Simulation summary

formula  space group  system  method  median speed of heat-carrying phonons along the lowest-κ direction [km/s]  τ_median of heat carriers along the axis of smallest κ [ps]
Tl2Ni3Se4  Fmmm  at 300 K  r2SCAN  0.50  2.6
KYSiS4  P21  at 300 K  r2SCAN  1.4  9.0